Computed values

Task: estimate the vdW-DF-cx result for monoclinic HfNb3S8 (#10).
Answer: unit cell volume 231.6 Å³ and number of atoms in the cell 12

Q: What does r2SCAN+rVV10 give for monoclinic C6H8O4Zn (#13)?
A: The conventional cell volume is 687.0 Å³ and the number of formula units Z is 4.

Q: What does WC give for triclinic Cu2GaAlSe2S2 (#1)?
A: The volume of the conventional unit cell is 161.0 Å³ and the number of formula units Z is 1.

Q: What does PET-MAD-S 1.6 (machine-learned potential) give for rock-salt HfC?
A: The unit-cell volume (8 atoms) is 100.0 Å³.

Q: What does r2SCAN+rVV10 give for hexagonal SrAuAs (#194)?
A: The cell volume V (Z = 2) is 146.8 Å³.

Task: estimate the r²SCAN result for cubic AlF3.
Answer: unit cell volume (4 atoms) 46.44 Å³

Q: What does r²SCAN give for Cu3GaSe4 (I-42m)?
A: The volume of the unit cell (16 atoms) is 335.4 Å³.

Q: What does PBEsol give for irarsite (IrAsS) (#198)?
A: The cell volume V is 192.5 Å³ and the number of atoms in the cell is 12.